First-principles data

Crystal  Space group  System  Method  Result
ordered ZnSe0.75S0.25  I-42m  temperature: 900, bands: hse06, carriers: electrons, doping: 19  AMSET without the carriers' screening of phonons (r2SCAN's bands fitted to HSE06's, with spin-orbit coupling)  relative contribution of polar optical phonons to electron scattering in the pure crystal at 900 K 94 %; polar optical phonon scattering rate of electrons in the pure crystal at 900 K 120.2 per ps; electrical conductivity σ calculated with AMSET for 10¹⁹ cm⁻³ electron doping at 900 K 102 S/cm; Seebeck coefficient calculated with AMSET at 900 K and an electron concentration of 10¹⁹ cm⁻³ -210 μV/K
ordered CdTe0.5Se0.5  R3m  -  AMSET without the carriers' screening of phonons (r2SCAN's bands fitted to HSE06's, with spin-orbit coupling)  relative contribution of polar optical phonons to electron scattering in the pure crystal at 900 K 95 %; n-type power factor anisotropy at 900 K (AMSET, best-axis peak over worst-axis value at the same doping) 1.0; AMSET-calculated best-axis power factor (PF) at 900 K, maximized over electron concentration 4.9 μW/(cm K²); electrical conductivity σ calculated with AMSET for 10¹⁹ cm⁻³ electron doping at 900 K 140 S/cm; electron mobility at n = 10¹⁹ cm⁻³ and 900 K (AMSET) 87 cm2/V·s